Calculated properties

## hexagonal TiB<sub>2</sub>(10-12) on chalcopyrite AgGaTe<sub>2</sub>(110)
r2SCAN+rVV10 with HSE06 band edges results
remark: this method failed a lab check: a barrier's change between two metals on one substrate
electron barrier: 0.362 eV
hole barrier: 0.697 eV

## Al<sub>2</sub>N<sub>5</sub>Sc<sub>2</sub>Y in R3m
PBEsol results
volume: 10.7 Å³/atom

## AsCs<sub>2</sub>HSn in P2<sub>1</sub>/m
r2SCAN+rVV10 shifted to the HSE06 gap results
refractive index at 589 nm (at 40° from c): 2.60
refractive index at 589 nm (at 31° from a): 2.79
refractive index at 589 nm (along b): 3.45

## BiRbS<sub>3</sub>Sn in P2<sub>1</sub>/m
r2SCAN shifted to the HSE06 gap with spin–orbit coupling results
refractive index at long wavelengths: 2.78
electronic permittivity: 7.75
refractive index at 589 nm: 3.21
birefringence at long wavelengths: 0.174
birefringence at 589 nm: 0.215
onset of direct absorption at 1 per μm: 1.73 eV

## CuAu-ordered AsGa<sub>2</sub>P, P antisite on the Ga site, defect formation energy minimized over growth conditions
r2SCAN with HSE06 band edges results
formation energy with Fermi level in mid gap: 2.14 eV

## BiLuO<sub>6</sub>RaSr in Pc
r2SCAN results
mean Bader charge (Ra): 1.61 e
mean Bader charge (Sr): 1.64 e
mean Bader charge (Lu): 2.19 e
mean Bader charge (Bi): 2.58 e
mean Bader charge (O): -1.34 e

## CaCo(CO3)2 in R-3, (01-12) surface, ending in half a plane of O over C, O, half a plane of O and CaCo, from the bulk band edges
HSE06 results
surface electron affinity: 3.01 eV

## Sr8In2Sn in C2/m
r2SCAN results
elastic constant (C11): 33.0 GPa
elastic constant (C12): 12.0 GPa
elastic constant (C13): 10.3 GPa
elastic constant (C22): 44.5 GPa
elastic constant (C23): 14.5 GPa
elastic constant (C33): 37.3 GPa